Calculated properties

compound; symmetry; case; functional; result
ZrCuGeP; P4/nmm; -; MS0; density of states within about 0.4 eV of the Fermi energy 0.164 states/eV per atom
monoclinic Y₂Cu₂O₅(010) slab; No. 12; 7.8-Å-thick slab; MS-B86bl; surface electron affinity χ 3.91 eV
orthorhombic GaSbO₃; No. 54; -; DFT-r2SCAN; "electron effective mass for density of states calculations 0.38 m_0; effective density of states in the conduction band at 300 K 6e+18 cm^-3; energy separation between the two lowest conduction bands 1.51 eV; hole effective mass 1.2 m_0; DOS effective mass m*_DOS (holes) 1.3 m_0; NV (300 K) 3.8e+19 cm^-3"
tetragonal ordered ScIn₀.₅Al₀.₅; No. 123; -; DFT-r2SCAN; RMS Fermi velocity vF,rms 4.26 10⁵ m/s